When Ti2Mo5S13 (space group R3) is calculated with LDA, the unit cell volume (hexagonal axes) is 1978 Å³ and the number of formula units Z is 6.
When V9Cr3Ni4 (space group P4/mmm) is calculated with r²SCAN, the unit-cell volume (Z = 1) is 202.7 Å³.
We ran r²SCAN on Ba2PdSn2 (space group C2/m) and found that its unit cell volume is 660.2 Å³ and its number of formula units Z is 4.
When CuO2F (space group C2221) is calculated with r2SCAN+D3(BJ), the cell volume (16 atoms) is 163.9 Å³.
When BiInSe3 (space group Pnma) is calculated with r²SCAN, the unit-cell volume is 565.9 Å³ and the number of formula units Z is 4.
When Mg3HgTe4 (space group R3m) is calculated with SevenNet-0 (machine-learned potential), the unit cell volume (hexagonal axes) is 842.4 Å³ and the number of formula units Z is 3.
We ran MACE-MPA-0 (machine-learned potential) on Hf3ZrV2N6 (space group P-6m2) and found that its unit-cell volume is 129.3 Å³ and its number of formula units Z is 1.
When CaAgNiP2 (space group I-4m2) is calculated with MACE-MPA-0 (machine-learned potential), the cell volume V is 166.5 Å³ and the number of formula units Z is 2.
We ran r²SCAN on Cu3AsS4 (space group P-43m) and found that its cell volume V (Z = 1) is 145.4 Å³ and its volume per atom is 18.17 Å³.
We ran r²SCAN on Ba2InVO6 (space group Fm-3m) and found that its unit cell volume (40 atoms) is 536.0 Å³.
We ran r²SCAN on LaCoN3 (space group P21/m) and found that its volume of the conventional unit cell (10 atoms) is 131.4 Å³.
When AgBiOS (space group Pmn21) is calculated with HSE, the conventional cell volume (8 atoms) is 145.9 Å³.
We ran r2SCAN+rVV10 on C6O10N10F2 (space group P21/c) and found that its cell volume V (56 atoms) is 674.2 Å³ and its volume per atom is 12.04 Å³.
When Ba5Lu2Hf5O18 (space group Pm) is calculated with HSE, the conventional cell volume (Z = 2) is 860.4 Å³.
When LaMn2SbAs (space group Cmcm) is calculated with r²SCAN (remark: doubtful), the volume of the conventional unit cell is 455.3 Å³ and the number of atoms in the cell is 20.
When ZnHgSSe (space group Cc) is calculated with HSE, the unit cell volume is 389.3 Å³ and the number of formula units Z is 4.
We ran GGA-PBE on V2C (space group Pbcn) and found that its conventional cell volume (12 atoms) is 131.0 Å³.
When Ag3Br5 (space group C2/m) is calculated with r²SCAN, the unit cell volume is 448.8 Å³ and the number of formula units Z is 2.
We ran HSE on CsPdO6I (space group P312) and found that its unit-cell volume (Z = 1) is 157.2 Å³.
We ran GGA-PBEsol on La3SnO (space group Imm2) and found that its volume of the conventional unit cell (10 atoms) is 269.1 Å³.
We ran optB88-vdW on Mg4ZrN4 (space group P-43m) and found that its unit cell volume (9 atoms) is 122.9 Å³.
We ran r²SCAN on Ti3SnC (space group Pm-3m) and found that its volume of the conventional unit cell (5 atoms) is 75.70 Å³.
We ran r²SCAN on YScAsSe (space group R3m) and found that its unit cell volume (hexagonal axes) is 272.2 Å³ and its number of formula units Z is 3.
We ran r²SCAN on Ag3Pd3Sn2 (space group R3m) and found that its cell volume (hexagonal axes) is 413.8 Å³ and its number of formula units Z is 3.